hexagonal LaCuTe (No. 187) by AM05+SOC => volume of the conventional unit cell 70.54 Å³, number of atoms in the cell 3